Calculated properties

compound  space group  system  method  remark  result
double perovskite Sr$_{2}$LuBiO$_{6}$  -  -  r²SCAN  -  m*$_{h}$,b 1.8 m_e; hole effective mass m$_{h}$* at 16° from [001] 2.2 m_e; valence-band hole effective mass at an angle of 16° to the reciprocal axis a* 2.7 m_e
RbZn$_{2}$(HPO$_{4}$)(PO$_{4}$)  No. 2  Li$_{\mathrm{Zn}}$ defect, lattice site 2i, frac. coords [0.31, 0.39, 0.89]  r2SCAN with HSE06 band edges  further charges may be stable  number of unpaired electrons in the 0 charge state 1; number of unpaired electrons in the -1 charge state 0.00
Nb-W compound NbW  No. 123  -  r²SCAN  -  density 13.68 g/cc; average nearest-neighbor distance 2.784 Å; unit-cell parameter a 4.557 Å; lattice parameter c 6.473 Å
P6$_{3}$mc CdS (10$\bar{1}$0)/Pnma SrY$_{2}$O$_{4}$ (100) junction  -  -  r2SCAN+rVV10 with HSE06 band edges  -  valence band offset of CdS with respect to SrY$_{2}$O$_{4}$ -0.42 eV; conduction band offset of CdS with respect to SrY$_{2}$O$_{4}$ -3.53 eV